{"formula": "ZrNi3Ge2Si2", "sg": "Pm", "xc": "r²SCAN", "unit-cell volume (Z = 1) [Å³]": 114.4}
{"formula": "KSeS7", "sg": "Cm", "xc": "r2SCAN+D3(BJ)", "unit-cell volume [Å³]": 481.3, "number of formula units Z": 2}
{"formula": "SnSiO4", "sg": "Pnc2", "xc": "rigid-ion Morse (force field)", "unit-cell volume [Å³]": 126.3, "number of atoms in the cell": 12}
{"formula": "SnS", "sg": "Pnma", "xc": "PBEsol", "unit-cell volume [Å³]": 187.8, "number of formula units Z": 4}
{"formula": "MgSn7O8", "sg": "Amm2", "xc": "r2SCAN+D3(BJ)", "unit-cell volume [Å³]": 544.2, "number of atoms in the cell": 32}
{"formula": "Rb2Er2ZrS6", "sg": "C2/m", "xc": "r2SCAN+rVV10", "unit-cell volume [Å³]": 604.8, "number of formula units Z": 2, "volume per atom [Å³]": 27.49}
{"formula": "Sc2Mn2CSi2", "sg": "I4/mmm", "xc": "PBEsol", "unit-cell volume (Z = 2) [Å³]": 189.7}
{"formula": "Ni", "xc": "optB88-vdW", "unit-cell volume [Å³]": 43.00, "number of atoms in the cell": 4}